Simulation summary

We ran r²SCAN on monoclinic Cu1 Pr1 S2 in #14 and found that its vibrational free energy at 50 K is 32 meV atom⁻¹, its vibrational free energy at 100 K is 28 meV atom⁻¹, its vibrational free energy at 200 K is 8 meV atom⁻¹, its vibrational free energy at 298 K is -22 meV atom⁻¹, its vibrational free energy at 600 K is -156 meV atom⁻¹ and its vibrational free energy at 1000 K is -394 meV atom⁻¹. When monoclinic silver(II) fluorosulfate (AgS2O6F2) in #14 is calculated with r²SCAN, the vibrational free energy at 50 K is 86 meV atom⁻¹, the vibrational free energy at 100 K is 83 meV atom⁻¹, the vibrational free energy at 200 K is 69 meV atom⁻¹, the vibrational free energy at 298 K is 49 meV atom⁻¹, the vibrational free energy at 600 K is -46 meV atom⁻¹ and the vibrational free energy at 1000 K is -222 meV atom⁻¹. We ran r²SCAN on tetragonal Ba5 Dy8 O21 Zn4 in #87 and found that its vibrational free energy at 50 K is 50 meV atom⁻¹, its vibrational free energy at 100 K is 48 meV atom⁻¹, its vibrational free energy at 200 K is 35 meV atom⁻¹, its vibrational free energy at 298 K is 13 meV atom⁻¹, its vibrational free energy at 600 K is -93 meV atom⁻¹ and its vibrational free energy at 1000 K is -291 meV atom⁻¹. When monoclinic As4 Ca3 Sr2 in #14 is calculated with r2SCAN+rVV10, the vibrational free energy at 50 K is 25 meV atom⁻¹, the vibrational free energy at 100 K is 21 meV atom⁻¹, the vibrational free energy at 200 K is -1 meV atom⁻¹, the vibrational free energy at 298 K is -35 meV atom⁻¹, the vibrational free energy at 600 K is -181 meV atom⁻¹ and the vibrational free energy at 1000 K is -434 meV atom⁻¹. When AgZn2InS4 in I-42m is calculated with r²SCAN, the vibrational free energy at 50 K is 35 meV atom⁻¹, the vibrational free energy at 100 K is 30 meV atom⁻¹, the vibrational free energy at 200 K is 11 meV atom⁻¹, the vibrational free energy at 298 K is -19 meV atom⁻¹, the vibrational free energy at 600 K is -152 meV atom⁻¹ and the vibrational free energy at 1000 K is -387 meV atom⁻¹. We ran r²SCAN on triclinic AgH3C5O3S in #2 and found that its vibrational free energy at 50 K is 164 meV atom⁻¹, its vibrational free energy at 100 K is 162 meV atom⁻¹, its vibrational free energy at 200 K is 154 meV atom⁻¹, its vibrational free energy at 298 K is 142 meV atom⁻¹, its vibrational free energy at 600 K is 82 meV atom⁻¹ and its vibrational free energy at 1000 K is -39 meV atom⁻¹. We ran r²SCAN on tetragonal P2 S8 Zn3 in #118 and found that its vibrational free energy at 50 K is 47 meV atom⁻¹, its vibrational free energy at 100 K is 44 meV atom⁻¹, its vibrational free energy at 200 K is 29 meV atom⁻¹, its vibrational free energy at 298 K is 6 meV atom⁻¹, its vibrational free energy at 600 K is -107 meV atom⁻¹ and its vibrational free energy at 1000 K is -314 meV atom⁻¹. We ran r2SCAN+U on alpha-calcium chromite and found that its vibrational free energy at 50 K is 73 meV atom⁻¹, its vibrational free energy at 100 K is 72 meV atom⁻¹, its vibrational free energy at 200 K is 67 meV atom⁻¹, its vibrational free energy at 298 K is 55 meV atom⁻¹, its vibrational free energy at 600 K is -18 meV atom⁻¹ and its vibrational free energy at 1000 K is -169 meV atom⁻¹.